Calculations on cubic VFeF6 (Fm-3m, #225) with DFT (r2SCAN) (remark: not the ground state; doubtful: the cells may be in different spin or electronic states, so their differences needn't come from the stated change) yield a magnetic moment per formula unit of 6.73 μB. With DFT (r2SCAN), we obtain for orthorhombic CoBaN (Pnma, #62) a magnetic moment per formula unit of 0.00 μB. Calculations on orthorhombic distrontium germanide (Pnma, #62) with r2SCANh yield a magnetic moment per formula unit of 0.00 μB. With r2SCAN+rVV10, we obtain for trigonal PuBr2 (P-3m1, #164) a magnetic moment per formula unit of 6.0 μB. Calculations on cubic Cu3Pd5Fe2B2 (F-43m, #216) with DFT (PBE) (remark: another spin order may be lower) yield a magnetic moment per formula unit of 5.18 μB. Calculations on tetragonal TcNb8 (I4/mmm, #139) with DFT (r2SCAN) yield a magnetic moment per formula unit of 0.00 μB. Calculations on Pb2Pa2O7 (Cc) with DFT (r2SCAN) yield a magnetic moment per formula unit of 0.00 μB. With DFT (r2SCAN), we obtain for orthorhombic Co3FeGe2 (Immm, #71) a magnetic moment per formula unit of 7.00 μB.